full-Heusler YPd2Bi
functional: r2SCAN
mean Bader charge on yttrium atoms: 1.72 e
mean Bader charge on palladium atoms: -0.78 e
mean Bader charge on bismuth atoms: -0.15 e

Nb2TeS3 (space group Pm)
functional: r2SCAN+rVV10
mean Bader charge on niobium atoms: 1.59 e
mean Bader charge on tellurium atoms: -0.42 e
mean Bader charge on sulfur atoms: -0.92 e